First-principles data

* F4̄3m BeTe(110) on Fd3̄m Si(110): r2SCAN+rVV10 with dielectric-dependent hybrid r2SCAN band edges (remark: this method missed its lab check) conduction offset (film less substrate) 1.11 eV